First-principles data

DFT (LDA) gives stannous bromide in C2/m, No. 12 a unit cell volume of 526.2 Å³, a number of atoms in the cell of 18 and a volume per atom of 29.23 Å³.

r2SCAN+rVV10 predicts that La6Al2ON in Fm-3m, No. 225 has a conventional cell volume (Z = 4) of 1029 Å³ and a volume per atom of 25.73 Å³.

DFT-r2SCAN predicts that Li2SiN4S in I-4, No. 82 has a unit cell volume (16 atoms) of 151.2 Å³.

r2SCAN+rVV10 gives Cu4Zn3 in Immm, No. 71 a unit-cell volume of 169.9 Å³ and a number of atoms in the cell of 14.